When trigonal BiSnCsBr6 (No. 162) is calculated with SCAN (remark: doubtful: it includes the strain energy of another functional's geometry), the total-energy difference E − E(ordered P312) is 63.17 meV/atom.